Computed values

We ran PBEsol+DMFT on NaLaNiCuAs2 [P-6m2] (+0.8% biaxial strain in the (0001) plane) and found that its Sommerfeld coefficient γ is 6.522 mJ/(mol K²).

We ran PBEsol+DMFT on Ti2TaVN2 [P4mm] ((100)-plane biaxial strain: -1.5%) and found that its Sommerfeld coefficient γ is 8.874 mJ/(mol K²).